{"formula": "MnV₂Te₄", "sg": "C2/m", "xc": "DFT (r2SCAN)", "net magnetic moment μ [Bohr magnetons per atom]": 1.29}
{"formula": "NbMnFeSn", "sg": "F4̄3m", "xc": "DFT (r2SCAN)", "net magnetic moment μ [Bohr magnetons per atom]": 0.00}
{"formula": "PbSb2O6", "sg": "P-31m", "xc": "DFT (r2SCAN)", "net magnetic moment μ [Bohr magnetons per atom]": 0.00}
{"formula": "CuNiCoF₆", "sg": "C2/c", "xc": "r²SCAN+U", "net magnetic moment μ [Bohr magnetons per atom]": 0.44}
{"formula": "TiZn3Si", "sg": "P4/nmm", "xc": "DFT (r2SCAN)", "net magnetic moment μ [Bohr magnetons per atom]": 0.00}
{"formula": "Ta₂FeB₂", "sg": "P4/mbm", "xc": "DFT (r2SCAN)", "net magnetic moment μ [Bohr magnetons per atom]": 0.00}
{"formula": "Sc2B3", "sg": "Cmcm", "xc": "DFT (r2SCAN)", "net magnetic moment μ [Bohr magnetons per atom]": 0.00}
{"formula": "Ac3BiS3", "sg": "P213", "xc": "r²SCAN+rVV10", "net magnetic moment μ [Bohr magnetons per atom]": 0.00}
{"formula": "HfNi₂B₂", "sg": "C2/c", "xc": "DFT (r2SCAN)", "net magnetic moment μ [Bohr magnetons per atom]": 0.00}
{"formula": "Ba₂CeS₄", "sg": "Pbam", "xc": "r²SCAN+rVV10", "net magnetic moment μ [Bohr magnetons per atom]": 0.00}
{"formula": "Ti4V20W11Ag5", "sg": "P4/mmm", "xc": "DFT (PBEsol)", "net magnetic moment μ [Bohr magnetons per atom]": 0.00}
{"formula": "Mn₂OsSi", "sg": "F4̄3m", "xc": "HISS", "remark": "not the ground state", "net magnetic moment μ [Bohr magnetons per atom]": 2.00}